{"formula": "Hf2IrIn", "sg": "P4/mmm", "xc": "r²SCAN", "Fermi-level density of states [per eV per atom]": 0.58}
{"formula": "Ag2 Al2 Au5", "sg": "#12", "xc": "r²SCAN", "Fermi-level density of states [per eV per atom]": 0.28}
{"formula": "Ba2ScGeO6", "sg": "Fm-3m", "xc": "r²SCAN", "Fermi-level density of states [per eV per atom]": 0.50}
{"formula": "Au2 Ca5", "sg": "#15", "xc": "r²SCAN", "Fermi-level density of states [per eV per atom]": 0.76}
{"formula": "Ca1 Cu1 Zn3", "sg": "#63", "xc": "r²SCAN", "Fermi-level density of states [per eV per atom]": 0.36}
{"formula": "Ba2 Ge1 Pt6 Zn1", "sg": "#12", "xc": "r²SCAN", "Fermi-level density of states [per eV per atom]": 0.22}
{"formula": "Ir4 Sr1 Zn8", "sg": "#139", "xc": "r²SCAN", "Fermi-level density of states [per eV per atom]": 0.35}
{"formula": "La2RuIn", "sg": "Amm2", "xc": "r²SCAN", "Fermi-level density of states [per eV per atom]": 0.68}
{"formula": "Ge2 Ir2 Sr3", "sg": "#57", "xc": "r²SCAN", "Fermi-level density of states [per eV per atom]": 0.41}
{"formula": "Al1 Ga1 Ir1", "sg": "#62", "xc": "r²SCAN", "Fermi-level density of states [per eV per atom]": 0.16}
{"formula": "Nb13Ru3", "sg": "Amm2", "xc": "r²SCAN", "Fermi-level density of states [per eV per atom]": 0.62}
{"formula": "Sb1 Se2 Y3", "sg": "#71", "xc": "r²SCAN+rVV10", "Fermi-level density of states [per eV per atom]": 0.42}